Calculated properties

perovskite NdTiO3; HSE; high-frequency dielectric constant 4.97; refraction index 2.23; optical anisotropy Δn 0.044; below-gap reflectance 0.145; αel 8.40 Å³ per formula unit
Mg2Nb2O7 (C2/m), (010) surface, 13.1 Å film; optPBE-vdW; surface electron affinity χ 3.53 eV
Mn4Si5O15 (#2); HSE; magnitude of the largest Mn magnetic moment within atomic spheres 4.20 μ_B
C8H17B10NO (#4); r2SCAN+rVV10; K/μ 2.44; P-wave velocity VP 3.64 km s⁻¹; transverse elastic wave velocity vt 1.87 km s⁻¹; mean acoustic wave velocity 2.10 km s⁻¹; Debye temp. 300 K; κph,min 0.95 W/m·K
CdAl4O7 (#15); HSE; calculated minimum direct band gap 4.92 eV; calculated E_gap with SO coupling 4.92 eV
tetracalcium trialuminate (#217), oxygen-site nitrogen (N_{O}), Wyckoff position 24g (0.14, 0.14, 0.41); r2SCAN with HSE06 band edges; (0/1−) CTL above the VBM 3.43 eV; (0/1−) CTL below the CBM 2.13 eV
CuFe5O8 (F-43m); r2SCAN+U; bulk elastic modulus 183 GPa
Cr2O3 (Pbcn); r2SCAN+U; average on-site plus induced spin moment μs per Cr 3 μ_B
ScZrMo2C4 (#164), spin-orbit: if heavy; r2SCAN with the coupling to phonons; Sommerfeld coefficient γ (r2SCAN, SOC-corrected where applicable) 13.61 mJ/(mol K²)
Rb2Sc2Bi2Te (#139); r²SCAN; crystal density 4.941 g/cc; average nearest-neighbor distance 3.094 Å; lattice parameter a 5.376 Å; c lattice constant 18.76 Å; mean distance between the tellurium site and the 4 closest atoms 2.688 Å
AlGaN2(000-1) with a magnesium overlayer; r2SCAN with HSE06 band edges (remark: this method failed its lab check); Ec − EF at the interface 2.55 eV; EF − Ev at the interface 1.64 eV
InZrTe (#139); r²SCAN; elastic modulus c11 140 GPa; elastic modulus c12 76.2 GPa; elastic modulus c13 48.0 GPa; elastic modulus c33 146 GPa; elastic modulus c44 45.2 GPa; elastic modulus c66 79.3 GPa